Simulation summary

We ran r2SCAN on Zr2Be2Cl [P63/mmc] and found that its unit cell volume is 157.6 Å³ and its number of formula units Z is 2.
We ran r2SCAN on Ge2 La1 Y1 Zn2 [P63/mmc] and found that its unit cell volume (Z = 2) is 258.8 Å³.
When Al1 In2 N5 Sc2 [Imm2] is calculated with r2SCAN, the unit cell volume is 226.5 Å³, the number of formula units Z is 2 and the volume per atom is 11.32 Å³.
When TaCo2B4 [Immm] is calculated with PBEsol, the unit cell volume is 116.1 Å³ and the number of atoms in the cell is 14.
When vacancy-ordered double perovskite dicesium tin hexaiodide is calculated with PBE, the unit cell volume is 1748 Å³ and the number of formula units Z is 4.
When L12 AuCu3 [Pm-3m] is calculated with SevenNet-0 (machine-learned potential), the unit cell volume is 53.77 Å³ and the number of atoms in the cell is 4.
We ran r2SCAN on Mn1 Sb4 Se8 [R-3m] and found that its unit cell volume (hexagonal axes) is 1027 Å³ and its number of formula units Z is 3.
When α-TeVO4 is calculated with r2SCAN, the unit cell volume (24 atoms) is 305.4 Å³ and the volume per atom is 12.72 Å³.